- CaSc$_4$Al$_6$O$_{16}$ in No. 12: r²SCAN cell volume V 624.8 Å³, number of formula units Z 2
- Sm$_2$NbN$_3$ in No. 164: GGA-PBE unit cell volume (Z = 1) 83.70 Å³
- SnGeTe$_4$ in No. 112: MACE-MPA-0 (machine-learned potential) unit-cell volume 444.8 Å³, number of formula units Z 2
- Li$_2$MgSnSe$_4$ in No. 82: r²SCAN cell volume V 413.3 Å³, number of formula units Z 2, volume per atom 25.83 Å³
- Mg$_4$HfGeO$_8$ in No. 216: WC unit cell volume 613.0 Å³, number of formula units Z 4, volume per atom 10.95 Å³
- Na$_2$MnI$_4$ in No. 55: r2SCAN+U+rVV10 unit cell volume (14 atoms) 470.4 Å³
- Ta$_2$CrFe in No. 221: GGA-PBEsol unit cell volume 223.9 Å³, number of formula units Z 4
- GaB$_4$As$_5$ in No. 160: rev-vdW-DF2 conventional cell volume (hexagonal axes, 30 atoms) 466.0 Å³
- BeCu2 in Fd-3m: r²SCAN unit cell volume (Z = 8) 283.6 Å³
- Ti$_6$V$_3$WSi$_6$ in No. 149: r²SCAN cell volume 231.5 Å³, number of atoms in the cell 16
- alpha-Sn in No. 227: PBE+D3(BJ) volume of the conventional unit cell (8 atoms) 284.0 Å³
- AgTeSe4 in P2/c: GGA-PBEsol unit cell volume (Z = 2) 316.9 Å³, volume per atom 26.41 Å³